With r2SCAN+rVV10, we obtain for NbOIBrCl (No. 5) an absolute value of eQV_zz/h at the chlorine nucleus of 22.2 MHz and a highest zero-field quadrupole resonance frequency of the Cl nuclei of 11.3 MHz. Calculations on SrPdZnSi$_2$ (No. 119) with DFT (r2SCAN) yield an absolute value of eQV_zz/h at the palladium nucleus of 13.9 MHz, a highest zero-field quadrupole resonance frequency of the Pd nuclei of 4.16 MHz, a zz component of the Zn electric-field-gradient tensor in its principal axis system of -1.43 ×10²¹ V/m², a Zn-site field-gradient asymmetry parameter of 0.00, an absolute value of eQV_zz/h at the zinc nucleus of 4.21 MHz and a highest zero-field quadrupole resonance frequency of the Zn nuclei of 1.26 MHz. With DFT (r2SCAN), we obtain for MoMnB3 (Cmcm) an absolute value of eQV_zz/h at the manganese nucleus of 20.1 MHz and a highest zero-field quadrupole resonance frequency of the Mn nuclei of 5.92 MHz. Calculations on ordered Ba$_{0.5}$Sr$_{0.5}$Si (No. 26) with DFT (r2SCAN) yield an absolute value of eQV_zz/h at the strontium nucleus of 42.1 MHz and a highest zero-field quadrupole resonance frequency of the Sr nuclei of 6.99 MHz. With DFT (r2SCAN), we obtain for Hf$_2$MnZn$_6$ (No. 164) an absolute value of eQV_zz/h at the manganese nucleus of 11.7 MHz, a highest zero-field quadrupole resonance frequency of the Mn nuclei of 3.48 MHz, a zz component of the Zn electric-field-gradient tensor in its principal axis system of 2.09 ×10²¹ V/m², a Zn-site field-gradient asymmetry parameter of 0.20, an absolute value of eQV_zz/h at the zinc nucleus of 6.17 MHz and a highest zero-field quadrupole resonance frequency of the Zn nuclei of 1.84 MHz. Calculations on Hf$_2$V$_3$Ru (No. 166) with DFT (r2SCAN) yield an absolute value of eQV_zz/h at the vanadium nucleus of 0.721 MHz, a highest zero-field quadrupole resonance frequency of the V nuclei of 0.143 MHz, a zz component of the Ru electric-field-gradient tensor in its principal axis system of 6.41 ×10²¹ V/m², a Ru-site field-gradient asymmetry parameter of 0.00, an absolute value of eQV_zz/h at the ruthenium nucleus of 71.3 MHz and a highest zero-field quadrupole resonance frequency of the Ru nuclei of 21.4 MHz. With r2SCAN+rVV10, we obtain for CuCrTe$_4$ (No. 12) an absolute value of eQV_zz/h at the chromium nucleus of 5.18 MHz and a highest zero-field quadrupole resonance frequency of the Cr nuclei of 2.60 MHz. With r2SCAN+rVV10, we obtain for C10H8BrN (P21/c) an absolute value of eQV_zz/h at the bromine nucleus of 543 MHz and a highest zero-field quadrupole resonance frequency of the Br nuclei of 272 MHz. Calculations on C$_{26}$H$_{34}$I$_2$N$_6$Ni (No. 2) with r2SCAN+rVV10 yield an absolute value of eQV_zz/h at the iodine nucleus of 828 MHz and a highest zero-field quadrupole resonance frequency of the I nuclei of 245 MHz. Calculations on Ga$_2$MoO$_4$(SeO$_3$)$_2$ (No. 62) with DFT (r2SCAN) yield an absolute value of eQV_zz/h at the molybdenum nucleus of 5.72 MHz and a highest zero-field quadrupole resonance frequency of the Mo nuclei of 1.60 MHz. With DFT (r2SCAN), we obtain for SrNF (No. 12) an absolute value of eQV_zz/h at the nitrogen nucleus of 0.144 MHz, a highest zero-field quadrupole resonance frequency of the N nuclei of 0.132 MHz, a zz component of the F electric-field-gradient tensor in its principal axis system of 0.62 ×10²¹ V/m² and a F-site field-gradient asymmetry parameter of 0.74. With DFT (r2SCAN), we obtain for Sc$_2$Zr (No. 63) an absolute value of eQV_zz/h at the zirconium nucleus of 19.0 MHz and a highest zero-field quadrupole resonance frequency of the Zr nuclei of 5.62 MHz.